DFT results

Task: estimate the r²SCAN result for Rb2Ga(IO3)6 (#148).
Answer: shortest I–O distance 1.80 Å, shortest Ga–O distance 1.97 Å and shortest Rb–O distance 2.97 Å

Q: What does r²SCAN give for CaAl2P2 (#194)?
A: The elastic constant C11 is 151 GPa, the elastic constant C12 is 37.5 GPa, the elastic constant C13 is 35.0 GPa, the elastic constant C33 is 142 GPa and the elastic constant C44 is 46.3 GPa.

Task: estimate the r²SCAN, against HSE06's band edges result for Ni on Ga's site in Ag2Ga2SeS3 (C2).
Answer: acceptor level above the VBM 0.92 eV, min(ET − EV, EC − ET) for the deepest defect level 0.92 eV, defect luminescence band maximum 0.89 eV and classical barrier for nonradiative carrier capture 0.90 eV

Task: estimate the r²SCAN with HSE06 band edges result for Mg on La's site in La2O2Se (P-3m1) (in the growth that favours it most) (remark: further charges may be stable).
Answer: defect formation energy with EF halfway between the VBM and CBM 1.61 eV

Task: estimate the r²SCAN result for Sr2Cu2S3 (#12) (at 300 K).
Answer: a-axis lattice thermal conductivity of a single 100 nm grain 2.0 W m⁻¹ K⁻¹, b-axis κph within one 100 nm crystallite 3.4 W m⁻¹ K⁻¹ and κL ∥ c (within one 100 nm grain) 1.4 W m⁻¹ K⁻¹

Task: estimate the r²SCAN result for Ni4Pd4Ag (#139).
Answer: G 60 GPa and elastic modulus 162 GPa

Task: estimate the r²SCAN shifted to the HSE06 gap result for KP4N7 (#31).
Answer: photon energy at which the direct absorption coefficient reaches 1 μm⁻¹ 5.66 eV, theoretical absorption threshold measured from the band-gap energy 0.01 eV, photon energy at which the direct absorption coefficient reaches 10 μm⁻¹ 6.25 eV, α_dir(589 nm) 0.00 per μm and photovoltaic efficiency limit of a 0.5 μm film from direct optical transitions 0.0 %

Task: estimate the r²SCAN+rVV10 result for Cs3Ce2TbS6 (#12).
Answer: total magnetization excluding the 4f moments of terbium 0.00 μB per formula unit